DFT results

crystal; symmetry; method; remark; result
NiAs-type chromium monotelluride; -; DFT (LDA); -; volume of the conventional unit cell (4 atoms) 83.63 Å³
Cd₃SSeTe; P3m1; DFT (LDA); -; "unit cell volume 165.8 Å³; number of atoms in the cell 6"
Sr₂ScAlSe₅; Cmc2₁; r2SCAN+rVV10; -; "unit cell volume 920.9 Å³; number of formula units Z 4; volume per atom 25.58 Å³"
Ca3Sn2PbTe6; C2/m; DFT (r2SCAN); -; "cell volume 791.3 Å³; number of atoms in the cell 24"
Ge₅SiN₈; R3̄m; DFT-PBE; -; "cell volume V (hexagonal axes) 419.0 Å³; number of formula units Z 3"
lanthanum lutetium oxide (LaLuO₃); P6̄m2; DFT-PBEsol; -; "cell volume V 98.02 Å³; number of atoms in the cell 5"
In3Ga2AlAs6; C222; DFT-PBEsol; -; "volume of the conventional unit cell 607.6 Å³; number of formula units Z 2"
CsInSe₂; I4̄m2; hybrid DFT (HSE06); -; unit cell volume (Z = 2) 267.2 Å³
Cu2ZnSnSe4; I-42m; DFT-PBE; -; unit cell volume (Z = 2) 382.8 Å³
ScAlN2; P4/mmm; optB86b-vdW; -; "unit-cell volume 40.25 Å³; number of atoms in the cell 4"
indium selenide bromide (InSeBr); P3m1; rev-vdW-DF2; -; unit cell volume (3 atoms) 85.46 Å³
Mn2FeRu; I4/mmm; DFT (r2SCAN); -; volume of the conventional unit cell (Z = 2) 104.2 Å³
KBeP; P-6m2; PET-MAD-S 1.6+D3(BJ) (machine-learned potential); -; "volume of the unit cell 60.82 Å³; number of atoms in the cell 3"
Li₂CoZrO₄; I4̄m2; r2SCAN+U; -; "volume of the conventional unit cell 156.3 Å³; number of atoms in the cell 16"
In4Ga3P5As2; R3m; DFT-PBEsol; -; "unit cell volume (hexagonal axes) 809.7 Å³; number of atoms in the cell 42"
zinc tin nitride (ZnSnN₂); Ima2; DFT (r2SCAN); -; cell volume (16 atoms) 270.8 Å³
V₇Ge; Pm3̄; rVV10; -; "unit-cell volume 109.9 Å³; number of atoms in the cell 8"
magnesium metasilicate (MgSiO₃); R32; revPBE+D3; -; unit cell volume (hexagonal axes, 30 atoms) 268.0 Å³
L21 Ru₂MnSb; -; DFT (r2SCAN); -; cell volume V (Z = 4) 239.5 Å³
NaZr₄Se₈; R3̄m; DFT (r2SCAN); -; "cell volume (hexagonal axes) 1070 Å³; number of atoms in the cell 39; volume per atom 27.44 Å³"
ZrOsFeSn; P-43m; HISS; -; "unit cell volume (16 atoms) 251.9 Å³; volume per atom 15.74 Å³"
Sc2Ga2AlAs5; I-4m2; DFT-PBEsol; -; "unit-cell volume (Z = 2) 494.5 Å³; volume per atom 24.72 Å³"
TaPt₂Al; P4/mmm; MACE-MPA-0 (machine-learned potential); -; unit cell volume (4 atoms) 61.00 Å³
Cs₃Rb₂Cl₅; P4/mmm; DFT (LDA); -; "conventional cell volume 298.0 Å³; number of formula units Z 1"
Ta₅WLi₄; Cmmm; DFT (r2SCAN); -; unit-cell volume (20 atoms) 345.6 Å³
Na₂MnSnBr₆; R3; DFT-PBEsol; -; unit cell volume (hexagonal axes, 30 atoms) 873.2 Å³
Sc3IrGa5; P-62m; DFT (r2SCAN); -; cell volume (Z = 1) 156.2 Å³
MnVFe₁₀; C2/m; DFT (r2SCAN); doubtful; "unit cell volume (Z = 2) 288.4 Å³; volume per atom 12.02 Å³"
NbI4F; I4/m; r2SCAN+rVV10; -; "unit-cell volume 402.5 Å³; number of atoms in the cell 12; volume per atom 33.54 Å³"
Mg₂Cd₄S₂Te₃Se; C2; DFT-PBEsol; -; "unit cell volume 564.8 Å³; number of formula units Z 2"
LiLaAl; Imma; DFT (r2SCAN); -; "unit cell volume (Z = 4) 282.5 Å³; volume per atom 23.54 Å³"
HfSn₃S₂Se₆; P3m1; PBE+D3(BJ); -; volume of the conventional unit cell (Z = 1) 295.0 Å³